Simulation summary

With r2SCAN+U+rVV10, we obtain for NaTl2VBr6 (space group R-3) a ΔE_hull of 18 meV per atom, a D_calc of 5.40 g/cc and a formation energy per atom including spin-orbit coupling of -1.111 eV per atom.
With r2SCAN+rVV10, we obtain for monoclinic Ca₆Se₅ (space group C2/m, no. 12) a ΔE_hull of 50 meV per atom, a cohesive energy of 4.51 eV per atom and a D_calc of 3.47 g/cc.
Calculations on monoclinic ZrBr₂Cl₂ (space group P2/c, no. 13) with r2SCAN+rVV10 yield a ΔE_hull of 8 meV per atom, a cohesive energy of 4.18 eV per atom and a D_calc of 3.59 g/cc.
With r2SCAN, we obtain for orthorhombic ZnCuKF₆ (space group Imma, no. 74) a ΔE_hull of 9 meV per atom, a cohesive energy of 3.60 eV per atom and a D_calc of 3.60 g/cc.